We ran CHGNet 0.3.0 (machine-learned potential) on stannite ZnCu2GeTe4 and found that its unit-cell volume (Z = 2) is 448.7 Å³ and its volume per atom is 28.05 Å³.